Calculated properties

According to r²SCAN+U+rVV10, CuYO3 (space group Pnma) has a calculated Kane parameter Ep for the transition across the lowest direct bandgap of 0.00 eV and a calculated energy of the absorption threshold above the fundamental gap of 0.25 eV.
According to r2SCAN, InZnPS (space group R3m) (gap: HSE06, wavelength: 589, thickness: 500) has a calculated Kane parameter Ep for the transition across the lowest direct bandgap of 3.23 eV.
At the r2SCAN level, Ti3Ca2O8 (space group C2/m) (gap: HSE06, wavelength: 589, thickness: 500) shows a calculated Kane parameter Ep for the transition across the lowest direct bandgap of 0.18 eV.